Computed values

- NiPdSe (space group Pnma, orthorhombic): r2SCAN unscreened Drude plasma energy 3.41 eV, minimum unscreened ħω_p over polarizations 2.89 eV, lowest plasmon excitation energy 17.50 eV, plasmonic quality factor −ε1/ε2 at 633 nm 0.34, solar absorptance of an opaque sample 40 %, luminous transmittance of a 10 nm thick film 31 %
- SrCa₂Ni₉ (space group R3̄m, rhombohedral): r2SCAN nearest-neighbour Ni–Ni distance 2.41 Å, dNN(Ca–Ni) 2.89 Å, dNN(Sr–Ni) 2.90 Å